* MnRh5Zn2 [#139]: r2SCAN bare plasma frequency ω_pl 3.15 eV, RMS Fermi velocity 2.47 ×10⁵ m/s, electrical resistivity times electron MFP 13.8 ×10⁻¹⁶ Ω m², lowest plasma frequency ω_p 3.00 eV, highest plasma frequency ω_p in any direction 3.22 eV, ρλ product along the best axis 13.4 ×10⁻¹⁶ Ω m²
* Ni2Al [C2/m]: r2SCAN bare plasma frequency ω_pl 4.71 eV, RMS Fermi velocity 4.72 ×10⁵ m/s, electrical resistivity times electron MFP 11.0 ×10⁻¹⁶ Ω m², lowest plasma frequency ω_p 3.05 eV, highest plasma frequency ω_p in any direction 6.17 eV, ρλ product along the best axis 6.78 ×10⁻¹⁶ Ω m²
* Fe6BP [C2]: r2SCAN bare plasma frequency ω_pl 2.75 eV, RMS Fermi velocity 2.48 ×10⁵ m/s, electrical resistivity times electron MFP 21.7 ×10⁻¹⁶ Ω m², lowest plasma frequency ω_p 2.20 eV, highest plasma frequency ω_p in any direction 3.28 eV, ρλ product along the best axis 16.6 ×10⁻¹⁶ Ω m²
* MoCrAs3 [#12]: r2SCAN bare plasma frequency ω_pl 1.73 eV, RMS Fermi velocity 2.16 ×10⁵ m/s, electrical resistivity times electron MFP 37.8 ×10⁻¹⁶ Ω m², lowest plasma frequency ω_p 1.42 eV, highest plasma frequency ω_p in any direction 1.92 eV, ρλ product along the best axis 31.4 ×10⁻¹⁶ Ω m²